Calculated properties

At the r2SCAN+U, harmonic level, AlCoLi2O4 in C2/m shows a mean phonon frequency by r2SCAN+U of 447 cm⁻¹, a top of the phonon spectrum by r2SCAN+U of 780 cm⁻¹, a zero-point energy by r2SCAN+U of 83.1 meV per atom, a mean frequency of Li's vibrations by r2SCAN+U of 369 cm⁻¹, a root-mean-square displacement of Li along one axis at 298 K by r2SCAN+U of 0.106 Å and a root-mean-square displacement of Li along one axis at 0 K by r2SCAN+U of 0.0838 Å.